Computed values

According to r2SCAN+rVV10, C16H12N2O5Zn (space group P21) has a distance to the next valence band of 0.00 eV.
At the r2SCAN level, Be2BO3F (space group R-3c) shows a distance to the next valence band of 0.00 eV.
According to r2SCAN, NbAcCa2N4 (space group Pmn21) has a distance to the next valence band of 0.08 eV.
At the r2SCAN level, Bi3AgO6 (space group P21/c) shows a distance to the next valence band of 0.00 eV.